First-principles data

Within DFT (r2SCAN), molybdenum trioxide (MoO₃) (space group Pcca, orthorhombic) is found to have a magnetic moment per formula unit of 0.00 μB. K₂Pb₂Ti₂O₇ (space group P3̄, trigonal) was studied in DFT (r2SCAN), where its magnetic moment per formula unit equals 0.00 μB. CsCuHg₂I₆ (space group P2₁, monoclinic) was studied in r2SCAN+rVV10, where its net moment per formula unit equals 0.00 μB. BaLaFe₃O₇ (space group Cmm2, orthorhombic) was studied in r2SCAN+U, where its total magnetic moment equals 0.00 μB/formula unit. Within DFT (PBEsol), manganese aluminum (MnAl) (space group Pm3̄m, cubic) (remark: another spin order may be lower) is found to have a total magnetic moment per formula unit of 1.83 μB. Within hybrid DFT (HSE06), Ca3MnN3 (space group Cmcm) (remark: not the ground state) is found to have a net moment of 2.00 μB/formula unit. nickel tungstate (NiWO₄) (space group P2₁2₁2, orthorhombic) was studied in r2SCAN+U, where its total magnetic moment equals 0.00 μB per formula unit. Within DFT (r2SCAN), Th₃Pt₃Sb₄ (space group I4̄3d, cubic) is found to have a net magnetic moment of 0.00 μB/formula unit. Ti₂SeS₃ (space group P3m1, trigonal) was studied in r2SCAN+rVV10, where its total spin moment equals 0.00 μB/formula unit. Within DFT (r2SCAN), pyrochlore yttrium dititanate is found to have a net magnetic moment of 0.00 μB/formula unit. Within DFT (r2SCAN), MnCo₄Ga₃ (space group Pmmm, orthorhombic) (remark: doubtful) is found to have a total magnetic moment of 5.08 μB/formula unit. Within hybrid DFT (HSE06), SmScSe₃ (space group Pnma, orthorhombic) (remark: 4f moments left out) is found to have a net moment m per formula unit of 0.00 μ_B. Within DFT (r2SCAN), VFeCo₄Ga₂ (space group I4₁/amd, tetragonal) is found to have a total magnetic moment per formula unit of 7.00 μB. Within DFT (r2SCAN), BaMgGa (space group P6̄2m, hexagonal) is found to have a total magnetic moment of 0.00 μB/formula unit. Ce₂EuSi₂S₈ (space group Cc, monoclinic) was studied in DFT (r2SCAN), where its total spin moment equals 9.00 μB per formula unit. Sc(SO₄)Br (space group Pnma, orthorhombic) was studied in r2SCAN+rVV10, where its total spin moment per formula unit equals 0.00 μB.